In2La6CN (Fm-3m) was studied in DFT (LDA) (remark: doubtful: it includes the strain energy of another functional's geometry), where its energy of mixing from La3InN and La3InC in the Pm-3m structure equals 1.188 meV/atom.